DFT results

crystal & functional & remark & n-SBH [eV] & p-SBH [eV] \\
\hline
Pd$_2$Si contact on ZnTe (001) & r2SCAN with HSE06 band edges & this method failed a lab check: a barrier's change between two contacts on one III–V crystal; this method failed a lab check: a barrier's change between two nitrides or other such compounds on Si or Ge & 1.09 & 0.86 \\
YSi$_2$ (11$\bar{2}$0) [P6/mmm]/BaAgSb (10$\bar{1}$0) [P6$_3$/mmc] & r2SCAN+rVV10 with HSE06 band edges & this method failed a lab check: a barrier's change between two metals on one substrate & 0.585 & -0.230 \\
YPt$_3$ contact on ZnO (000$\bar{1}$) & r2SCAN with HSE06 band edges & this method failed its lab check & -0.41 & 2.91 \\
Zr$_5$Te$_6$ (10$\bar{1}$1) [P$\bar{3}$m1]/CaSe (100) [Fm$\bar{3}$m] & r2SCAN+rVV10 with HSE06 band edges & this method failed a lab check: a barrier's change between two metals on one substrate & 1.37 & 1.48 \\